DFT results

formula  space group  method  result
Ir2Si  Pnma  r2SCAN meta-GGA  unit-cell volume (Z = 4) 161.4 Å³
InGaN2  Pmn21  DFT (PBE)  cell volume 110.3 Å³; number of formula units Z 2
YRh4In  F-43m  r2SCAN meta-GGA  cell volume (Z = 4) 406.8 Å³
PmBi2  Pnma  r2SCAN meta-GGA  unit cell volume 378.1 Å³; number of formula units Z 4; volume per atom 31.51 Å³
CsNaAu2  P4/mmm  DFT (PBE)  unit cell volume 123.5 Å³; number of formula units Z 1
Ti2FeGe2  P4/mbm  r2SCAN meta-GGA  unit cell volume 150.3 Å³; number of formula units Z 2
Li3Be2I7  C2/m  r2SCAN+rVV10  volume of the conventional unit cell 2210 Å³; number of atoms in the cell 72
AlP  P42/mnm  r2SCAN meta-GGA  conventional cell volume 172.0 Å³; number of atoms in the cell 8